- BiZnReO7 in P-3: r2SCAN+rVV10 unit-cell volume (20 atoms) 285.6 Å³